Calculated properties

orthorhombic Rb<sub>2</sub>PdS<sub>2</sub> (Immm) was studied in PET-OMat-S+D3(BJ) (machine-learned potential), where its Hill shear modulus equals 18.86 GPa, its Young's modulus (Voigt–Reuss–Hill average) equals 48.15 GPa, its Poisson's ratio from the Hill-averaged bulk and shear moduli equals 0.277, its longitudinal wave velocity of the polycrystalline aggregate equals 3.725 km/s, its aggregate shear-wave velocity V<sub>S</sub> equals 2.070 km/s and its Debye temperature from elastic constants equals 232.4 K. Pm3MgAlS7 (P63) was studied in DFT-r2SCAN, where its enthalpy of formation equals -2.06 eV atom⁻¹. Within DFT-r2SCAN, a Li dopant on a Cu site (site 2 of 3) in orthorhombic TiCuAl (Amm2) (sublattice concentration 1/12) is found to have a near-Fermi-level density of states (DOS, window half-width ≈ 0.4 eV) of 0.513 states/eV per atom, a spin polarisation near the Fermi level of -1.56 %, a M<sub>tot</sub> per cell of 15.92 Bohr magnetons and a largest single-site spin moment (m<sub>max</sub>) of 1.204 Bohr magnetons. Within DFT-r2SCAN, tetragonal Ca<sub>2</sub>OTe (P4/nmm) (T = 600 K) is found to have an ω at 50% κ<sub>ph</sub> accumulation (100 nm grains) of 72 cm⁻¹ and an ω at 90% κ<sub>ph</sub> accumulation (100 nm grains) of 273 cm⁻¹. Within DFT-r2SCAN, the (102) surface of ZnGa2GeN4 (I-42m) is found to have a γ<sub>surf</sub> of 2.03 J m⁻². monoclinic SrAl<sub>2</sub>SnS<sub>6</sub> (C2/c) was studied in r2SCAN+rVV10, where its theoretical bandgap energy equals 1.12 eV. A neutral Si-site vacancy in orthorhombic bismuth metasilicate (Cmc2<sub>1</sub>) (Si-rich regime) was studied in DFT-r2SCAN, where its energy of formation with atoms fixed at their unrelaxed positions equals 15.43 eV and its total magnetic moment change ΔM equals 2 Bohr magnetons. monoclinic Ta<sub>2</sub>CoP (P2<sub>1</sub>/m) was studied in r2SCAN with spin–orbit coupling, where its magnetocrystalline anisotropy constant equals 0.30 MJ/m³, its magneto-crystalline anisotropy energy E<sub>MCA</sub> equals 0.11 meV per magnetic atom and its magnetization due to electron spin equals 0.09 T. Within DFT-r2SCAN, orthorhombic SrYPt<sub>2</sub> (Pmn2<sub>1</sub>) is found to have a real relative permittivity (n² − k²) at 633 nm of 2.6 and an imaginary part of the dielectric constant at a wavelength of 633 nm of 18. Ta3H2 (C2/m) was studied in DFT-r2SCAN, where its ε<sub>2</sub>^inter(0.5 eV) equals 33, its ε<sub>2</sub>^inter(0.75 eV) equals 29, its ε<sub>2</sub>^inter(1 eV) equals 27, its ε<sub>2</sub>^inter(1.25 eV) equals 27, its ε<sub>2</sub>^inter(1.5 eV) equals 26 and its ε<sub>2</sub>^inter(2 eV) equals 22. Within DFT-HSE06, the (11-20) surface of MgCd2Se2Te (P3m1) (6.6 Å film) is found to have an average nearest-neighbor distance of 2.600 angstrom, a slab thickness between the outermost nuclei of 5.106 angstrom and a shortest interatomic distance d<sub>min</sub> of 2.503 angstrom. Within r2SCAN+rVV10, chalcopyrite silver aluminum sulfide is found to have a shear modulus μ of 19 GPa and a tensile modulus of 52 GPa.